Calculations on Ti5Sn3O (space group P63/mcm) with PBEsol yield a net magnetic moment of 0.00 μB/formula unit. Calculations on LaTbMgAl (space group F-43m, no. 216) with r2SCAN (remark: 4f moments left out) yield a magnetic moment of 0.00 μB/formula unit.